{"formula": "TbCoC2", "sg": "Amm2", "xc": "phonons alone in r2SCAN, at 300 K", "electronic mean free path ℓ at T = 300 K calculated with r²SCAN [nm]": 5.7}